First-principles data

* MnSbSe [P21/c]: r2SCAN EFG V_zz (Mn) 0.81 ×10²¹ V/m², EFG asymmetry parameter η at the Mn site 0.71, absolute value of eQV_zz/h at the manganese nucleus 6.46 MHz, highest pure quadrupole resonance frequency of manganese 1.79 MHz, EFG V_zz (Sb) 46.3 ×10²¹ V/m², EFG asymmetry parameter η at the Sb site 0.22
* SrPd5Si [P4/mmm]: r2SCAN formation energy per atom -0.5 eV per atom
* Rb2MnSeS2 [C2/m]: r²SCAN+rVV10 antiferromagnetic ordering temperature 16 K, T_MF 198 K, T_CW -161 K, spin wave (SW) bandwidth W_SW 21 meV, maximum spin-wave velocity 12 km s⁻¹
* Mo2Fe21B6 [Fm-3m]: r2SCAN local magnetic moment on Mo -0.82 μ_B, local magnetic moment on B -0.20 μ_B
* ThTe(111)/Li2O(111) interface: r²SCAN+rVV10 (remark: this method failed a lab check: work of separation) work of separation 1.02 J m⁻²
* diamond cubic elemental silicon [Fd-3m]: HSE06 HSE06 minimum same-k energy spacing from the lowest conduction band to the next near the conduction band minimum (up to 5 eV) 0.16 eV
* CuGaTeSe [Cc], (11-1) face, Te-terminated, with Ga beneath, from the bulk band edges: r²SCAN+rVV10 CBM depth below vacuum 4.2 eV
* PdCu3Au7 [P3m1]: r2SCAN product of resistivity and electron mean free path along the least favourable axis 15.9 ×10⁻¹⁶ Ω m²
* Mg3Sc4Ru [P4/mmm]: SevenNet-l3i5 (machine-learned potential) lowest optical phonon frequency at Γ (imaginary shown as negative) 60.52 cm⁻¹
* BaSrSi [Pnma], (100) surface, ending in Ba over Sr, from the bulk band edges: HSE06 (remark: The ionisation energy lies outside the usual range, so it may be wrong) surface ionisation energy 1.9 eV
* orthorhombic SiP [Cmc21], Ge on P's site, site 4a at 0 0.0 0.64: r²SCAN+rVV10 with HSE06 band edges ZPL of the conduction-band-to-defect transition (initial charge state 0) 1.33 eV, Franck-Condon shift d_FC for capture of an electron by a center of charge 0 0.28 eV, average vibrational quantum for electron capture by a centre of charge 0 30 meV, lower limit of the Huang-Rhys parameter for electron capture at q = 0 9.6, classical electron capture barrier ΔE_b (initial charge 0) 0.97 eV, luminescence band maximum for radiative capture of an electron by the defect with charge 0 1.05 eV
* Y6Ga2CN [P4/mmm]: LDA (remark: doubtful: it includes the strain energy of another functional's geometry) formation energy per atom -0.8 eV per atom
* SrHg2O2Cl2 [P21/c], chlorine vacancy (V(Cl)), defect on 4e at 0.46, 0.6, 0.11, at the chemical potentials of the phases the host would decompose to: r²SCAN with HSE06 band edges defect formation enthalpy with the Fermi energy at midgap 0.03 eV
* Ti2In [Cmcm], -1.5% biaxial strain in the (001) plane: HSEsol mean density of states in a window of roughly ±0.2 eV centred on E_F 0.470 states/eV per atom, total energy per atom referenced to zero strain 7.728 meV/atom, half-trace of the in-plane stress tensor (compression negative) -4.837 GPa
* YIrGe [P-62m]: r2SCAN EFG asymmetry parameter η at the Y site 0.96
* Sn2Se2S [Cmc21]: r²SCAN+rVV10 average interband ε₂ between 800 and 2500 nm 16